r²SCAN gives Sr2Al2Ge3 (C2/m) an interband ε2 averaged over 800–2500 nm of 7.6.
r²SCAN predicts that ScTaPt₂ (Amm2) has an interband ε2 averaged over 800–2500 nm of 36.
r²SCAN predicts that Ti₃SiC (Pnma) has an interband ε2 averaged over 800–2500 nm of 27.
r2SCAN+rVV10 gives Sr3Pt2Sb4 (C2/m) an interband ε2 averaged over 800–2500 nm of 27.
r²SCAN gives Hf₈CN₄ (R-3m) an interband ε2 averaged over 800–2500 nm of 29.
r²SCAN gives TaRh₅Ga₄ (P4/mmm) an interband ε2 averaged over 800–2500 nm of 28.
r²SCAN gives Nb2ZnIn (P4/mmm) an interband ε2 averaged over 800–2500 nm of 33.
r²SCAN gives HfTa₄Mn₅ (P4/mmm) an interband ε2 averaged over 800–2500 nm of 14.
r²SCAN gives Pd₃InAl (P2₁/m) an interband ε2 averaged over 800–2500 nm of 40.
r²SCAN gives SrCu4P2 (R-3m) an interband ε2 averaged over 800–2500 nm of 5.8.
r²SCAN predicts that Ta4BP (P4/mcc) has an interband ε2 averaged over 800–2500 nm of 43.
r2SCAN+rVV10 gives Sr₃Zn₂Bi₄ (C2/m) an interband ε2 averaged over 800–2500 nm of 4.5.